PBEsol gives ScWV4 (space group F-43m) a conventional cell volume of 351.9 Å³, a number of atoms in the cell of 24 and a volume per atom of 14.66 Å³.

LDA gives monoclinic Bi1 In1 Sb2 Se2 Te4 (space group Pm, #6) a cell volume V of 292.4 Å³ and a number of atoms in the cell of 10.